Simulation summary

formula & symmetry & case & theory & remark & result \\
\hline
GaN & - & (C$_{N}$–Sc$_{Ga}$) defect complex & DFT-r2SCAN & - & association energy (positive if bound) for (C$_{N}$–Sc$_{Ga}$)[0] from C$_{N}$[0] + Sc$_{Ga}$[0] 0.08 eV; association energy (positive if bound) for (C$_{N}$–Sc$_{Ga}$)[-] from C$_{N}$[-] + Sc$_{Ga}$[0] -0.46 eV \\
CoPO$_4$ & #33 & - & r²SCAN+U & - & magnetic moment per atom 0.00 μB/atom \\
Ba$_3$CaSn$_2$O$_6$ & #164 & - & r²SCAN with spin–orbit coupling & - & hole-band spin splitting 0.00 meV; valence-band spin-splitting constant 0.00 eV Å; conduction band spin-splitting energy 0.00 meV; linear spin-splitting coefficient of the conduction band 0.00 eV Å \\
Hf$_2$Zn$_2$Ga & #12 & - & DFT-r2SCAN & - & Re(ε) at 633 nm 1.7; imaginary part of the dielectric constant at a wavelength of 633 nm 16 \\
La$_2$MgPd$_3$Sb$_4$ & #115 & - & DFT-r2SCAN & - & average QTAIM atomic volume of La 24.1 Å³; average QTAIM atomic volume of Mg 6.5 Å³; average QTAIM atomic volume of Pd 22.5 Å³; average QTAIM atomic volume of Sb 28.7 Å³ \\
beta-Si$_3$N$_4$ & - & (C$_{Si}$–O$_{i}$) defect complex & DFT-HSE06 & C_Si–O_i(0) can rearrange into a lower defect; C_Si–O_i can rearrange into a lower defect & net spin magnetic moment m$_s$ at defect charge 0 0 μB \\
Ca$_3$Cr$_2$H$_{12}$ & #164 & - & DFT-r2SCAN & - & valence-band separation E$_{v1}$ − E$_{v2}$ within the VBM spin channel 0.01 eV \\
BaLa2Te4 & Cmcm & (100) surface, ending in BaLa2Te4 over BaLa2Te4 & r²SCAN+rVV10 & - & Ba surface-atom displacement along the outward normal, referenced to the slab center -0.10 Å; La surface-atom displacement along the outward normal, referenced to the slab center -0.33 Å \\
Sr$_5$Bi$_3$N & #140 & - & r²SCAN+rVV10 & - & average volume per atom 33.4 Å3/atom \\
Nb6MnAl & Pm-3 & - & DFT-r2SCAN & - & on-site magnetic moment m_Nb -0.25 μB; on-site magnetic moment m_Mn 3.19 μB \\
ZrSSe & #11 & -0.75% biaxial strain in the (100) plane & rVV10 & - & softest optical mode frequency at q = 0 (negative if unstable) 64.29 1/cm \\
RbK2OsO4 & I-4m2 & - & DFT-r2SCAN & has imaginary modes & frequency of the most unstable phonon mode -64 1/cm; upper limit of the phonon spectrum 863 1/cm \\
Lu$_2$Ru$_2$O$_7$ & #227 & at 300 K & DFT-r2SCAN & - & cutoff frequency for 50% of the phonon heat transport 50 1/cm; cutoff frequency for 90% of the phonon heat transport 206 1/cm \\
LaSbO$_4$ & #14 & Eu$_{La}$, in the growth that favours it most & r²SCAN with HSE06 band edges & - & formation energy for E$_F$ in the middle of the band gap 0.28 eV \\
K2LiCoF6 & Immm & - & r²SCAN+U & - & rigidity modulus 24.5 GPa; elastic modulus 64.2 GPa; Poisson's ratio 0.31; volumetric mass density 3.42 g/cm³; bulk modulus −V(∂P/∂V) 55.7 GPa; Ranganathan–Ostoja-Starzewski anisotropy index 2.4 \\
Bi$_6$IrO$_{12}$ & #148 & - & DFT-r2SCAN & - & principal EFG component V$_{zz}$ at the Bi site -25.5 ×10²¹ V/m²; bismuth electric field gradient (EFG) asymmetry parameter 0.86; magnitude of the Bi quadrupole coupling constant 261 MHz; position of the highest-frequency peak in the bismuth NQR spectrum 40.7 MHz \\
AgInHfS$_4$ & #74 & - & DFT-r2SCAN & - & principal EFG component V$_{zz}$ at the Hf site -3.82 ×10²¹ V/m²; hafnium electric field gradient (EFG) asymmetry parameter 0.88; magnitude of the Hf quadrupole coupling constant 312 MHz; position of the highest-frequency peak in the hafnium NQR spectrum 61.2 MHz \\
KPb2MoF8 & P2/m & - & DFT-HSE06 & - & computed min. direct gap 3.55 eV \\
AgInSnSe$_4$ & #82 & - & r²SCAN+rVV10 and r²SCAN & - & α$_e$ 0.337; e⁻ polaron binding energy 7.2 meV; polaron-renormalized electron effective mass 0.14 mₑ; hole–LO-phonon Fröhlich coupling α$_h$ 0.713; polaron binding energy for holes 15 meV \\
spinel MgSc$_2$S$_4$ & - & V$_{S}$[0], S-rich & DFT-r2SCAN & - & formation energy before relaxation 4.89 eV; change in total magnetization 0.0 μB \\
C11H8CdClN3S & P-1, triclinic & - & r²SCAN+rVV10 & - & principal EFG component V$_{zz}$ at the Cl site -5.93 ×10²¹ V/m²; chlorine electric field gradient (EFG) asymmetry parameter 0.93; magnitude of the Cl quadrupole coupling constant 11.7 MHz; position of the highest-frequency peak in the chlorine NQR spectrum 6.64 MHz \\
In$_2$SSe$_2$ & #12 & 2D sheet, 2 layers & r²SCAN+D3(BJ) & - & surface ionization energy 6.43 eV \\
LiSrUBr6 & P-31c & - & r²SCAN+U shifted to the HSE06 gap & - & n$_o$(589 nm) 1.87; c-axis refractive index at 589 nm 1.85 \\
LiHgCd3InTe2Se4 & P-421m & - & DFT-r2SCAN & - & magnetic moment per atom 0.00 μB/atom \\